{"compound": "CrTaP4", "space_group": "#8", "method": "DFT (r2SCAN)", "mean Bader basin volume (Ta) [Å³]": 12.2, "mean Bader basin volume (Cr) [Å³]": 9.3, "mean Bader basin volume (P) [Å³]": 16.6}
{"compound": "Ca3Ge0.476Pb0.524O", "space_group": "#221", "system": "random alloy", "method": "hybrid DFT (HSE06)", "calculated gap bowing [eV]": 0.03}
{"compound": "Fe3MnTi2", "space_group": "#194", "method": "DFT (r2SCAN)", "states at the Fermi level per eV per atom of its element (Ti 3d)": 0.39, "states at the Fermi level per eV per atom of its element (Mn 3d)": 0.51, "states at the Fermi level per eV per atom of its element (Fe 3d)": 0.31}
{"compound": "C30H34O2", "space_group": "#2", "method": "r2SCAN+rVV10 shifted to the HSE06 gap", "refractive index at long wavelengths": 1.76, "electronic permittivity": 3.09, "refractive index at 589 nm": 1.80, "birefringence at long wavelengths": 0.234, "birefringence at 589 nm": 0.273, "Abbe number": 21}
{"compound": "MoF5", "space_group": "#15", "method": "r2SCAN+U+rVV10", "magnetisation [T]": 0.15}
{"compound": "Co2Fe5", "space_group": "#2", "method": "DFT (r2SCAN)", "volume [Å³ per atom]": 11}
{"compound": "Fm-3m PrH2(111) on P-3m1 MgBr2(0001)", "method": "r2SCAN+rVV10", "shortest distance across [Å]": 3.30, "interface dipole [eV]": 0.590}
{"compound": "ZnRuY2", "space_group": "#123", "method": "DFT (r2SCAN)", "field gradient Vzz (Y) [×10²¹ V/m²]": 0.29, "field gradient's asymmetry (Y)": 0.00, "field gradient Vzz (Ru) [×10²¹ V/m²]": 3.55, "field gradient's asymmetry (Ru)": 0.00, "quadrupole coupling size (Ru) [MHz]": 39.5, "highest NQR line (Ru) [MHz]": 11.9}